DFT results

monoclinic Mg4SiTe6 (Cc, #9) | r2SCAN+rVV10 shifted to the HSE06 gap | refractive index along the c axis at 589 nm 2.78 | refractive index for 589 nm light polarised parallel to the b-axis 2.81 | RI (589 nm, ⊥ bc plane) 2.83
trigonal Ag7Au3Al (P3m1, #156) | r²SCAN | Al-site V_zz 0.08 ×10²¹ V/m² | EFG asymmetry parameter η at the Al site 0.00 | magnitude of C_Q(Al) 0.266 MHz | highest nuclear quadrupole resonance frequency of aluminum 0.080 MHz
tetragonal NbCuGa2 (P4/mmm, #123) | r²SCAN | √⟨u²⟩ per Cartesian component for Nb at 0 K 0.033 Å | √⟨u²⟩ per Cartesian component for Cu at 0 K 0.046 Å | √⟨u²⟩ per Cartesian component for Ga at 0 K 0.040 Å
triclinic Sr5Ti5O13 (P-1, #2) | r2SCAN+U | maximum local magnetic moment 0.69 μ_B | J_s 0.00 T | energy of the lowest non-ferromagnetic order relative to the ferromagnetic state -7 meV per magnetic atom
YRu2CP (Cmcm), (100) surface, 5.6 Å film | r2SCAN+SOC | vacuum work function 4.0 eV
RbCrVS3 (P21/m) | r²SCAN | V/N 22 Å³/atom
tetragonal K4U3MoO12 (I4/mmm, #139) | r2SCAN+U shifted to the HSE06 gap | long-wavelength index of refraction 2.21 | high-frequency dielectric constant 4.88 | index of refraction at 589 nm 2.54 | long-wavelength birefringence 0.047 | birefringence Δn at 589 nm 0.264 | optical absorption edge at 1 μm⁻¹ (direct transitions only) 2.13 eV
4H-SiC, complex of a missing C atom and a missing C atom (VC–VC) | HSE | defect magnetic moment μ in the q = +4 state 0 μ_B | defect magnetic moment μ in the q = +3 state 1 μ_B | defect magnetic moment μ in the q = +2 state 0 μ_B | defect magnetic moment μ in the q = +1 state 1 μ_B | defect magnetic moment μ in the q = 0 state 0 μ_B | defect magnetic moment μ in the q = -1 state 1 μ_B
monoclinic BaHfSb2O8 (C2/m, #12) | r2SCAN+D3(BJ)-ATM (remark: doubtful) | directionally averaged hole effective mass (harmonic mean) 3.473 mₑ
AgCu2PS4 (Pmn21) | r²SCAN (remark: signs depend on the cell's orientation) | r33 (electronic contribution) 1.30 pm/V | r23 (electronic contribution) -1.01 pm/V | r42 (electronic contribution) -0.97 pm/V | r13 (electronic contribution) -0.55 pm/V | r51 (electronic contribution) -0.52 pm/V
triclinic C5H9N3S (P-1, #2) | HSE | computed min. direct gap 3.62 eV | computed E_g^SOC 3.50 eV
Pb3S2Se (C2/c) | GGA-PBEsol | θ_D from elastic constants 221.1 K
monoclinic Tm2S3 (P21/m, #11), Cd-for-Tm substitution (CdTm) | r2SCAN, against HSE06's band edges (remark: 4f levels left out) | acceptor ionisation energy (E_A − E_V) 0.25 eV | depth of the defect's deepest level from the nearer band edge 0.25 eV
Ca3Cd2In (Cmmm) | r²SCAN | unscreened intraband plasma energy 5.77 eV | smallest principal value of unscreened ħω_p 5.61 eV | lowest bulk plasmon energy 10.03 eV | negative of the ratio of the real to the imaginary part of the permittivity at 633 nm 0.22 | solar energy absorption of an opaque layer 32 % | luminous transmittance of a 10 nm thick film 35 %
tetragonal PbSnS2 (P4/mmm, #123) | HSE | lowest zone-centre optic mode frequency (negative when imaginary) -131.5 cm^-1
rhombohedral Mn23B3C3 (R3m, #160) | r²SCAN | ρλ figure of merit along the worst transport axis 54.2 ×10⁻¹⁶ Ω m² | spin polarization P of the electric current -17 %